First-principles data

compound & space group & theory & remark & result \\
\hline
Cd2Ru2O7 & Fd-3m, no. 227 & r²SCAN & - & highest phonon frequency 800 cm-1; highest longitudinal phonon frequency at gamma 787 cm-1; mean phonon frequency 328 cm-1; Debye temperature of the mean phonon frequency 630 K; widest phonon gap 46 cm-1; zero point energy 61.0 meV/atom \\
cubic perovskite cesium manganese fluoride & - & r2SCAN+U & - & highest phonon frequency 434 cm-1; highest longitudinal phonon frequency at gamma 395 cm-1; mean phonon frequency 191 cm-1; Debye temperature of the mean phonon frequency 366 K; widest phonon gap 42 cm-1; zero point energy 35.5 meV/atom \\
InTeBr & P21/c & r2SCAN+rVV10 & - & highest phonon frequency 224 cm-1; highest longitudinal phonon frequency at gamma 224 cm-1; mean phonon frequency 104 cm-1; Debye temperature of the mean phonon frequency 200 K; widest phonon gap 30 cm-1; zero point energy 19.4 meV/atom \\
ZnSi64 & P-43m, no. 215 & r²SCAN & may be too low, without LO-TO splitting & highest phonon frequency 510 cm-1 \\